Measurements on Mn3Ge (P63/mmc) find an ordered moment of 2 μB (hexagonal, for Mn, neutron diffraction).
Task: estimate the DFT-HSE06 result for hexagonal Mn3Ge (P63/mmc).
Answer: local spin moment on Mn 4.29 μ_B